r2SCAN+rVV10 gives K$_{3}$LaSm$_{2}$S$_{6}$ (C2/m) a m$_{h}$* (∥ a) of 0.81 m0, an effective mass of holes in the b direction of 0.81 m0 and an out-of-plane hole effective mass (⊥ ab) of 3.6 m0. DFT-PBEsol predicts that ZrTiSi (P4/nmm) (periodic 1/1 multilayer) has a D(E) averaged from about 0.4 eV below to about 0.4 eV above E$_{F}$ of 0.800 states/eV per atom, a G$_{VRH}$ of 49.08 GPa, a polycrystalline Young's modulus (Hill) of 130.1 GPa, an elastic constant C$_{11}$ of 150.0 GPa, an elastic constant C$_{12}$ of 124.9 GPa and an elastic constant C$_{13}$ of 71.91 GPa. DFT-HSE06 predicts that Pd migration by the interstitial mechanism in SiGe (F-43m) (ordered zinc-blende, charge 0) has an energy barrier for three-dimensional migration of 0.30 eV. ensemble Monte Carlo (on r2SCAN's valleys corrected by HSE06) predicts that Ag$_{2}$BeSnS$_{4}$ (I$\bar{4}$2m) has a relative decrease in electron velocity between the peak-velocity field and twice that field of 17 %, a peak electron drift velocity of 1.53 10⁷ cm/s, an electric field to reach 90% of the maximum electron drift velocity of 44 kV/cm, a Monte Carlo electron mobility along the field of 540 cm2/V·s, an average carrier energy for electrons under a 100 kV/cm applied field of 0.256 eV and an average electron transit velocity for the first 50 nm traveled in a 100 kV/cm field of 1.87 10⁷ cm/s. DFT-r2SCAN predicts that Ba$_{2}$O(O$_{2}$) (C2/m) has a calculated bandgap energy of 2.4 eV. DFT-r2SCAN predicts that V6RuGe (Pm-3) has a λ$_{dip}$ (reflectance) of 400 nm and a reflectance at the dip of 55 %. OFR2 gives SnTe (P63/mmc) (started as wurtzite) an onset of the high-absorption region (α ≥ 10/μm) of 0.856 eV, a reflectivity at 589 nm of 48.78 %, a n(589 nm) of 3.490, an Im(ñ) at 589 nm of 2.663, a n(193 nm) of 1.333 and an Im(ñ) at 193 nm of 1.554. When SnTe (rock salt, Fm-3m) is measured, the refractive index is 6.5 (300 K). DFT-r2SCAN gives TaV6Mo2 (C2/m) a G of 52.3 GPa, an elastic modulus of 144 GPa, a Poisson's ratio of 0.38, a theoretical density of 8.72 g/cc, a B of 196 GPa and a universal anisotropy index A^U of 1.0. DFT-r2SCAN predicts that Pd$_{3}$Pt$_{2}$Sb (Cmmm) has a real part of the relative permittivity at 633 nm of -8.5 and an imaginary part of the relative permittivity at 633 nm of 23. r2SCAN+D4 predicts that SrCaO2 (P-4m2) has a highest Γ-point phonon frequency of the simulation cell of 445.0 cm-1 and a mixing energy relative to CaO and SrO in the F$\bar{4}$3m structure of 13.78 meV atom⁻¹. DFT-r2SCAN predicts that Ca$_{2}$Hf$_{3}$O$_{8}$ (C2/m) (T = 600 K) has a frequency ω at which the normalized cumulative κ$_{L}$ reaches 50% of 54 cm-1 and a frequency ω at which the normalized cumulative κ$_{L}$ reaches 90% of 181 cm-1. DFT-r2SCAN gives Nb$_{5}$Si$_{3}$(112) (I4/mcm) a surface energy σ of 2.4 J m⁻². r2SCAN-L gives Si$_{5}$C$_{3}$Ge$_{2}$ (I$\bar{4}$m2) (+0.8% (001) biaxial strain) a cell volume per atom of 14 Å^3/atom. DFT-r2SCAN gives LiMgPtSb (F$\bar{4}$3m) an interband ε$_{2}$ at 0.5 eV of 28, an interband ε$_{2}$ at 0.75 eV of 15, an interband ε$_{2}$ at 1 eV of 11, an interband ε$_{2}$ at 1.25 eV of 11, an interband ε$_{2}$ at 1.5 eV of 14 and an interband ε$_{2}$ at 2 eV of 15. DFT-r2SCAN gives RuSn (Pm$\bar{3}$m) an interband ε$_{2}$ at 0.5 eV of 59, an interband ε$_{2}$ at 0.75 eV of 27, an interband ε$_{2}$ at 1 eV of 24, an interband ε$_{2}$ at 1.25 eV of 20, an interband ε$_{2}$ at 1.5 eV of 18 and an interband ε$_{2}$ at 2 eV of 24. DFT-HSE06 predicts that a Nd substitutional on Ag in CsAg₅Te₃ (No. 136) (on the 4g position, fractional coordinates 0.18, 0.82, 0) (remark: further charges may be stable; 4f levels left out) has a charge-state transition level (+1/+2) referenced to the VBM of 0.48 eV, a charge-state transition level (+1/+2) under the CBM of 0.05 eV, a charge-state transition level (0/+1) referenced to the VBM of 0.51 eV and a charge-state transition level (0/+1) under the CBM of 0.01 eV.